Simulation summary

r²SCAN run on Ti8AlC4 (I4/m) finished: one-dimensional rms displacement of Ti atoms at 298 K = 0.062 Å, one-dimensional rms displacement of Al atoms at 298 K = 0.088 Å, one-dimensional rms displacement of C atoms at 298 K = 0.066 Å
r2SCAN+rVV10 run on La-ended La2SiO5(010) covered by Ni(111) (remark: this method failed a lab check: a work of adhesion's change between two substrates) finished: interfacial work of separation = 1.22 J/m2, work of adhesion Wad (at most 2γ_metal) = 1.22 J/m2, θc = 120 deg
PET-OMat-S (machine-learned potential) run on CsRb3Tl2Ag2Te4 (Pm) finished: frequency of the lowest Γ-point optical mode (negative values denote imaginary frequencies) = 18.69 1/cm
r²SCAN run on YZr3O3N3 (I213) finished: shear elastic modulus = 86 GPa, Young's modulus E = 225 GPa
PBEsol run on CsHI2 (I4/mcm), uniaxially strained by -1% along [100] finished: hole effective mass mh* harmonically averaged over directions = 0.974 m₀, strain energy Es = 0.127 meV atom⁻¹, σ (uniaxial, tension positive) = -0.102 GPa
r2SCAN+rVV10 shifted to the HSE06 gap run on C11H11Br2NO5 (P-1) finished: zero-frequency electronic refractive index = 1.74, clamped-ion dielectric permittivity ε(∞) = 3.03, real part of the complex refractive index at 589 nm = 1.78, long-wavelength Δn = 0.117, Δn at 589 nm = 0.122, Abbe number = 20
r²SCAN run on AgCu3Ni2Sn2 (C2/m) finished: atomic volume = 14.3 Å^3/atom
r²SCAN run on SrGaF5 (P212121) finished: minimum Ga–F interatomic distance = 1.84 Å, minimum Sr–F interatomic distance = 2.43 Å